Simulation summary

C$_2$H$_3$N$_3$S in P2$_1$/c, #14 was studied in r²SCAN+rVV10 (remark: without LO-TO splitting), where its highest-frequency Γ mode without LO–TO splitting equals 3355 cm⁻¹. Sn$_2$Ni$_2$ScLa in C2/m, #12 was studied in r²SCAN, where its average DOS within approximately ±0.4 eV of the Fermi level equals 0.521 states/eV per atom.